tetragonal Al4C2SeS (112) surface [I-4] | r2SCAN | surface energy: 1.44 J/m2
rutile (titanium(IV) oxide), Nb_Ti–V_Ti complex | HSE06 (remark: sensitive to the host's soft mode) | Eb (Nb_Ti (q = +1) + V_Ti (q = -4) ⇌ (Nb_Ti–V_Ti) (q = -3), energy released on pairing): 0.32 eV
orthorhombic Y4N2S3 [Pnnm] | r2SCAN | ΔE_hull: 42 meV/atom | cohesive energy per atom: 6.08 eV/atom | ρ_calc: 4.35 g/cm³
monoclinic Hf2Zr3Se4Te6 [Cm], uniaxially strained by -3% along [100] | r2SCAN+D3(BJ) | unit cell dimension a: 23.46 Å | length of lattice vector b: 3.889 Å | unit cell dimension c: 9.608 Å | ρ_calc: 6.658 g/cm³ | average distance from each atom to its closest neighbor: 2.742 Å | distance from hafnium to the closest atom in its first coordination shell: 2.658 Å
NiCr2TiO6 [R3] | PBEsol+U | maximum local spin moment: 2.928 Bohr magnetons
triclinic Ca4GeN4 [P-1] | r2SCAN | magnetic moment: 0.00 Bohr magnetons per atom
monoclinic LaWO4F [C2/m] | r2SCAN | zz component of the La electric-field-gradient tensor in its principal axis system: -9.90 ×10²¹ V/m² | EFG asymmetry parameter η at the La site: 0.04 | La quadrupolar coupling magnitude: 49.3 MHz | highest La NQR frequency: 10.6 MHz | zz component of the W electric-field-gradient tensor in its principal axis system: 16.4 ×10²¹ V/m² | EFG asymmetry parameter η at the W site: 0.41
hexagonal BaPd3Sn2 [P6mm] | HSE06 | calculated energy gap: 0.00 eV
tetragonal Ti2Rh [I4/mmm], Ca_Rh, with 20% calcium | WC | density of electronic states g(E) within roughly 0.4 eV on either side of the Fermi level: 0.935 states/eV per atom
orthorhombic Li4GeO4 (lithium orthogermanate) [Cmcm], temperature: 300, mass of: Li, mass: 23.0 | Boltzmann equation in r2SCAN, with Li's mass set to 23 | share of κ_lat due to interband phonon tunnelling at 300 K (r2SCAN, Boltzmann equation, mass substitution on one element): 9.00 % | four-phonon contribution to the total scattering rate of heat-carrying phonons at 300 K with one element's mass modified (BTE, r2SCAN): 6.0 % | phonon mean free path at 50% cumulative lattice thermal conductivity at 300 K (BTE, r2SCAN, one element's mass changed): 27.8 nm | r2SCAN phonon thermal conductivity in the a direction at 300 K from Boltzmann transport theory with one element's mass artificially altered: 6.40 W/(m·K) | κl,b (300 K, BTE, r2SCAN, mass substitution on one element): 6.79 W/(m·K) | c-axis lattice thermal conductivity at 300 K from the Boltzmann transport equation in r2SCAN with the atomic mass of one element altered: 8.55 W/(m·K)
monoclinic Zr20Si13 [P2/m] | r2SCAN | DOS(EF): 0.46 per eV per atom
monoclinic Ca2TaMoO6 [P21/m] | r2SCAN with independent particles and HSE06's gap, at long wavelengths | static birefringence Δn (IPA): 0.089 | independent-particle refractive index in the long-wavelength limit: 2.44
monoclinic CsK2P2 [C2/m] | HSE06 | calculated energy gap: 0.18 eV
monoclinic FrTlMnCl4 [P21/m] | HSE06 | calculated energy gap: 4.69 eV
Sn2O3 [R-3], electrons | HSE06+SOC | thermoelectric power (TEP) at 900 K with doping of 1e+18 per cubic centimetre: -791 uV/K | thermoelectric power (TEP) at 900 K with doping of 1e+19 per cubic centimetre: -592 uV/K | thermoelectric power (TEP) at 900 K with doping of 1e+20 per cubic centimetre: -394 uV/K | thermoelectric power (TEP) at 900 K with doping of 1e+21 per cubic centimetre: -195 uV/K
triclinic C8H10N4O2 [P-1] | r2SCAN+rVV10 shifted to the HSE06 gap | refractive index in the long-wavelength limit: 2.02 | optical dielectric constant: 4.09 | RI at 589 nm: 2.39 | Δn(λ → ∞): 1.043 | birefringence at 589 nm: 1.793 | direct absorption onset at α = 1 μm⁻¹: 2.55 eV
orthorhombic Zr3NiIr2Ga2Al [Amm2] | r2SCAN | ρ × λ (worst axis): 71.5 ×10⁻¹⁶ Ω m²
Na3Tl3VI8 [R-3m] | r2SCAN+U+rVV10 | ΔE_hull: 42 meV/atom | ρ_calc: 5.04 g/cm³ | E_form (SOC): -0.950 eV/atom
Ca2BiMnO6 [P21/m] | r2SCAN+U | magnetic moment: 0.00 Bohr magnetons per atom
CuSiP2 [I-42d], -2.4% uniaxial strain along [100] | LDA | density of electronic states g(E) within roughly 0.2 eV on either side of the Fermi level: 0.520 states/eV per atom
C4H10N2S [P21/c] | r2SCAN+rVV10 | number of electrons in occupied 3p states per S atom: 4.5 | VBM-referenced center of mass of the occupied S 3p partial DOS: -1.23 eV
orthorhombic Y5PtGa2 [Pbam] | r2SCAN | real permittivity ε′ at 633 nm: -2.8 | imaginary dielectric function ε2(633 nm): 18
triclinic ZnBiO3 [P-1], neutral V_Zn (site 3 of 4), 40-atom simulation cell | PBEsol | calculated largest gap near EF: 0.788 eV | calculated occupied-unoccupied gap: 0.000 eV
hexagonal TiNiB4 [P6/mmm] | r2SCAN | Bader volume averaged over Ti sites: 8.0 Å^3 | Bader volume averaged over Ni sites: 8.8 Å^3 | Bader volume averaged over B sites: 7.7 Å^3